First-principles data

Calculations on Y$_{3}$Pt$_{2}$Si$_{2}$ (Cmcm) with r²SCAN yield an E_above_hull of 7 meV per atom, an E$_{coh}$ of 5.91 eV atom⁻¹, a Fermi-level density of states of 0.57 per eV per atom, a band value of the electronic specific heat coefficient of 9.31 mJ/(mol K²), a theoretical density of 8.27 g/cm^3 and a DFT+SOC formation energy of -1.185 eV atom⁻¹. Calculations on Au1 Co2 Mn1 N1 (P4/mmm, #123) with r²SCAN yield an E_above_hull of 43 meV per atom, an E$_{coh}$ of 4.37 eV atom⁻¹, a Fermi-level density of states of 0.47 per eV per atom, a band value of the electronic specific heat coefficient of 5.60 mJ/(mol K²), a theoretical density of 10.92 g/cm^3 and a DFT+SOC formation energy of -0.201 eV atom⁻¹. Calculations on Mg6AgZn2 (P-3m1) with r²SCAN yield an E_above_hull of 66 meV per atom, an E$_{coh}$ of 1.84 eV atom⁻¹, a Fermi-level density of states of 0.28 per eV per atom, a band value of the electronic specific heat coefficient of 6.03 mJ/(mol K²) and a theoretical density of 3.72 g/cm^3. With r²SCAN, we obtain for Ca$_{3}$Pd$_{8}$Bi (R3m) an E_above_hull of 31 meV per atom, an E$_{coh}$ of 4.02 eV atom⁻¹, a Fermi-level density of states of 0.63 per eV per atom, a band value of the electronic specific heat coefficient of 17.8 mJ/(mol K²), a theoretical density of 8.67 g/cm^3 and a DFT+SOC formation energy of -0.565 eV atom⁻¹. With r²SCAN, we obtain for AgGa3Al (Pmma) an E_above_hull of 102 meV per atom, an E$_{coh}$ of 2.91 eV atom⁻¹, a Fermi-level density of states of 0.30 per eV per atom, a band value of the electronic specific heat coefficient of 3.50 mJ/(mol K²) and a theoretical density of 6.35 g/cm^3. Calculations on TaNi6Al (P4/mmm) with r²SCAN yield an E_above_hull of 0.0 meV per atom, an E$_{coh}$ of 5.35 eV atom⁻¹, a Fermi-level density of states of 0.13 per eV per atom, a band value of the electronic specific heat coefficient of 2.48 mJ/(mol K²), a theoretical density of 10.15 g/cm^3 and a DFT+SOC formation energy of -0.415 eV atom⁻¹. With r²SCAN, we obtain for Mg$_{5}$GaSn$_{6}$ (Cmmm) an E_above_hull of 139 meV per atom, an E$_{coh}$ of 2.61 eV atom⁻¹, a Fermi-level density of states of 0.38 per eV per atom, a band value of the electronic specific heat coefficient of 10.7 mJ/(mol K²), a theoretical density of 5.35 g/cm^3 and a DFT+SOC formation energy of -0.025 eV atom⁻¹. Calculations on TaMn$_{2}$Pd$_{8}$ (C2/m) with r²SCAN yield an E_above_hull of 60 meV per atom, an E$_{coh}$ of 4.71 eV atom⁻¹, a Fermi-level density of states of 0.48 per eV per atom, a band value of the electronic specific heat coefficient of 12.5 mJ/(mol K²), a theoretical density of 11.47 g/cm^3 and a DFT+SOC formation energy of -0.415 eV atom⁻¹. With r²SCAN, we obtain for Sr$_{3}$MgZn$_{8}$ (R3m) an E_above_hull of 91 meV per atom, an E$_{coh}$ of 1.72 eV atom⁻¹, a Fermi-level density of states of 0.47 per eV per atom, a band value of the electronic specific heat coefficient of 13.3 mJ/(mol K²) and a theoretical density of 5.38 g/cm^3. Calculations on CsSrRhO$_{3}$ (C2/m) with r²SCAN yield an E_above_hull of 43 meV per atom, an E$_{coh}$ of 4.50 eV atom⁻¹, a Fermi-level density of states of 0.30 per eV per atom, a band value of the electronic specific heat coefficient of 4.32 mJ/(mol K²) and a theoretical density of 5.69 g/cm^3. With r²SCAN, we obtain for BaMgAg$_{2}$Zn$_{2}$ (P$\bar{3}$m1) an E_above_hull of 34 meV per atom, an E$_{coh}$ of 2.29 eV atom⁻¹, a Fermi-level density of states of 0.50 per eV per atom, a band value of the electronic specific heat coefficient of 7.08 mJ/(mol K²) and a theoretical density of 6.05 g/cm^3. Calculations on EuGaAl3 (I4mm) with r²SCAN yield an E_above_hull of 0.0 meV per atom, an E$_{coh}$ of 3.57 eV atom⁻¹, a Fermi-level density of states of 0.31 per eV per atom, a band value of the electronic specific heat coefficient of 3.65 mJ/(mol K²) and a theoretical density of 4.92 g/cm^3.